Within r2SCAN+U, tetragonal La2NiO4 (#138) is found to have a density of 6.95 g/cm³ and a formation energy ΔEcp relative to the most competing phases of 10 meV/atom. As measured, La2NiO4 (Fmmm) has a density of 7.02 g/cm³ (powder, 298 K, from literature cell parameters, X-ray density). a-Se0.51Te0.34As0.15 was studied in r2SCAN+rVV10 (remark: a learned potential made the glass), where its density equals 4.89 g/cm³. Within r2SCAN, Sc6NiRu2 (Fmmm) is found to have a density of 4.99 g/cm³. monoclinic Ba3RhSe5 (#11) (without spin polarization) was studied in r2SCAN, where its density equals 5.35 g/cm³, its cohesion energy equals 4.38 eV atom⁻¹ and its density of states at the Fermi energy equals 0.521 per eV per atom. PtMoO4 (C2/c) was studied in r2SCAN, where its density equals 6.11 g/cm³, its formation energy ΔEcp relative to the most competing phases equals 79 meV/atom and its cohesion energy equals 5.25 eV atom⁻¹. hexagonal Cs3AgO (#194) was studied in r2SCAN, where its density equals 4.27 g/cm³, its formation energy ΔEcp relative to the most competing phases equals 28 meV/atom and its cohesion energy equals 2.23 eV atom⁻¹. Within r2SCAN, Sr3(AsO4)2 (R-3m) is found to have a density of 4.96 g/cm³, a formation energy ΔEcp relative to the most competing phases of -162 meV/atom and a cohesion energy of 5.12 eV atom⁻¹. Within r2SCAN+rVV10, amorphous Ga7Te78Se15 (remark: a learned potential made the glass) is found to have a density of 5.482 g/cm³, a Young modulus of 18.679 GPa, an average coordination number of 2.377, a mean bond distance of 2.726 Å and an energy of formation from the elements of 0.010 eV atom⁻¹.